* Ga2Al3As5 (Cm): r2SCAN meta-GGA (remark: without LO-TO splitting) highest zone-center phonon frequency 372 cm⁻¹
* Ba2NiRuO6 (R-3m): r2SCAN+U rms displacement along one axis at 298 K (Ba) 0.088 Å, rms displacement along one axis at 298 K (Ni) 0.069 Å, rms displacement along one axis at 298 K (Ru) 0.063 Å, rms displacement along one axis at 298 K (O) 0.097 Å
* YScN2 (P4/mmm), (001) surface, ending in ScN over YN, from the bulk band edges: r2SCAN meta-GGA surface ionization energy 4.34 eV
* AuNb2S6 (gold niobium sulfide) (C2/m, No. 12): r2SCAN+rVV10 width of hyperbolic range 0.20 eV, mean interband ε2 from 800 to 2500 nm 9.8
* film of AgAlS2(101) on Rb2HgO2(001): r2SCAN+rVV10 with HSE06 band edges valence offset (film less substrate) -1.15 eV, conduction offset (film less substrate) -1.35 eV
* AlB2-type MgB2 (P6/mmm): r2SCAN meta-GGA wavelength (dip in reflectance) 480 nm, reflectance (dip in reflectance) 34 %
* Zn2GaSbO6 (R3, No. 146): r2SCAN meta-GGA bulk over shear modulus 2.34, longitudinal sound speed 6.94 km/s, transverse sound speed 3.62 km/s, mean sound speed 4.05 km/s, Debye temperature 552 K, minimum lattice thermal conductivity 1.7 W/(m K)
* 2H-copper(I) gallium oxide: r2SCAN meta-GGA electron density of states mass 0.50 m_e, effective density of conduction states at 300 K 8.9e+18 per cm³, distance to the next conduction band 1.29 eV, hole mass 2.9 m_e, hole density of states mass 20 m_e, effective density of valence states at 300 K 2.3e+21 per cm³
* HgP2 (mercury phosphide) (Pna21, No. 33): r2SCAN meta-GGA (remark: signs depend on the cell's orientation) ions' part of the Pockels coefficient (r23) -1.58 pm/V, ions' part of the Pockels coefficient (r51) -0.21 pm/V, ions' part of the Pockels coefficient (r13) -0.18 pm/V, ions' part of the Pockels coefficient (r33) -0.24 pm/V, ions' part of the Pockels coefficient (r42) -0.60 pm/V
* Pt2SbAs (P3m1, No. 156): r2SCAN meta-GGA bulk modulus 114 GPa
* C24H16N2 (P21/c, No. 14): rVV10 (remark: doubtful: the cell isn't fully relaxed) mean electron effective mass 3.69 electron masses
* MgCoB4 (magnesium cobalt boride) (Pbam, No. 55): r2SCAN meta-GGA colour CIELAB (L*) 71, colour CIELAB (a*) 1, colour CIELAB (b*) 2, colour CIELAB (C*) 2
* Li2AgNbS4 (lithium silver niobium sulfide) (Pmn21, No. 31): r2SCAN meta-GGA energy above hull 9 meV/atom, cohesive energy 4.11 eV/atom, density 3.19 g/cm³
* intermetallic Mg4Sn2Bi (P21/m, No. 11): r2SCAN meta-GGA colour CIELAB (L*) 84, colour CIELAB (a*) 0.00, colour CIELAB (b*) 0.00, colour CIELAB (C*) 1
* Na5Cr(PO4)2F2 (P-3, No. 147): r2SCAN+U mean Bader basin volume (Na) 8.4 Å³, mean Bader basin volume (Cr) 7.6 Å³, mean Bader basin volume (P) 2.9 Å³, mean Bader basin volume (O) 16.3 Å³, mean Bader basin volume (F) 13.9 Å³
* CoU2S5 (cobalt uranium sulfide) (C2/c, No. 15): r2SCAN meta-GGA states at Fermi level with spin-orbit coupling 0.25 per eV per atom